r²SCAN+U gives monoclinic Co2FeF6 (space group C2/m, no. 12) an electron density-of-states effective mass of 18 m_e, a conduction band effective density of states N_c at 300 K of 1.9e+21 cm^-3, a separation between the lowest conduction band and the next one of the same spin of 0.00 eV, a separation between E_c↑ and E_c↓ of 0.29 eV, an effective mass of a hole (m*_h) of 27 m_e and a m*_DOS,h of 16 m_e.
DFT-r2SCAN gives trigonal KSiBO4 (space group P31c, no. 159) an electron density-of-states effective mass of 0.53 m_e, a conduction band effective density of states N_c at 300 K of 9.8e+18 cm^-3, a CB1–CB2 separation of 1.90 eV, an effective mass of a hole (m*_h) of 2.3 m_e, a m*_DOS,h of 4.9 m_e and a valence band effective density of states N_v at 300 K of 2.7e+20 cm^-3.
DFT-r2SCAN predicts that sodalite-type Na4Ga3Ge3O12Cl has an electron density-of-states effective mass of 0.46 m_e, a conduction band effective density of states N_c at 300 K of 7.7e+18 cm^-3, a CB1–CB2 separation of 1.78 eV, an effective mass of a hole (m*_h) of 23 m_e, a m*_DOS,h of 27 m_e and a valence band effective density of states N_v at 300 K of 3.6e+21 cm^-3.
r²SCAN+rVV10 gives tetragonal Cu2GaAlTe4 (space group I-4, no. 82) an electron density-of-states effective mass of 0.41 m_e, a conduction band effective density of states N_c at 300 K of 6.6e+18 cm^-3, a CB1–CB2 separation of 0.77 eV, an effective mass of a hole (m*_h) of 0.50 m_e, a m*_DOS,h of 0.79 m_e and a valence band effective density of states N_v at 300 K of 1.7e+19 cm^-3.
r²SCAN+rVV10 predicts that C12H17MnN3 (space group P-1) has an electron density-of-states effective mass of 16 m_e, a conduction band effective density of states N_c at 300 K of 1.5e+21 cm^-3, a separation between the lowest conduction band and the next one of the same spin of 0.19 eV, a m*_DOS,h of 19 m_e, a valence band effective density of states N_v at 300 K of 2e+21 cm^-3 and a VB1–VB2 splitting in the spin channel of the VBM of 0.22 eV.
r²SCAN+U gives monoclinic LiFeGe2O6 (space group C2/c, no. 15) an electron density-of-states effective mass of 16 m_e, a conduction band effective density of states N_c at 300 K of 1.6e+21 cm^-3, a separation between the lowest conduction band and the next one of the same spin of 0.00 eV, an effective mass of a hole (m*_h) of 3.2 m_e, a m*_DOS,h of 4.0 m_e and a valence band effective density of states N_v at 300 K of 2e+20 cm^-3.
r²SCAN+U gives tetragonal nickel tantalate (space group P42/mnm, no. 136) an electron density-of-states effective mass of 3.3 m_e, a conduction band effective density of states N_c at 300 K of 1.5e+20 cm^-3, a separation between the lowest conduction band and the next one of the same spin of 0.00 eV, an effective mass of a hole (m*_h) of 2.2 m_e, a m*_DOS,h of 2.1 m_e and a valence band effective density of states N_v at 300 K of 7.5e+19 cm^-3.
DFT-r2SCAN gives tetragonal Zn3Ga2Cr12S24 (space group I-4m2, no. 119) an electron density-of-states effective mass of 0.30 m_e, a conduction band effective density of states N_c at 300 K of 4.1e+18 cm^-3, a separation between the lowest conduction band and the next one of the same spin of 0.41 eV, a separation between E_c↑ and E_c↓ of 0.33 eV, an effective mass of a hole (m*_h) of 5.1 m_e and a m*_DOS,h of 5.4 m_e.